{"compound": "PbMgSe2", "space_group": "P-6m2", "method": "PBE+D3(BJ)", "volume of the conventional unit cell (8 atoms) [Å³]": 261.3, "volume per atom [Å³]": 32.66}